Calculated properties

1. Cr2O3F (space group Imma): r²SCAN+U volume of the unit cell 240.2 Å³, number of atoms in the cell 24
2. Ag₂CrF₈ (space group P2₁/c): r2SCAN cell volume V 340.3 Å³, number of atoms in the cell 22
3. Zn₄SSe₂Te (space group Pmm2): r2SCAN unit cell volume (8 atoms) 186.2 Å³, volume per atom 23.28 Å³
4. Rb₃MnH₅ (space group I4/mcm): r2SCAN conventional cell volume 753.8 Å³, number of formula units Z 4, volume per atom 20.94 Å³